Calculated properties

DFT-LDA predicts that O$_{4}$PbRu (space group Cmmm, no. 65) has a net moment of 0.00 μB per formula unit. r²SCAN predicts that Au$_{5}$Bi$_{3}$ReSb$_{9}$ (space group P$\bar{3}$, no. 147) has a net moment of 0.00 μB per formula unit.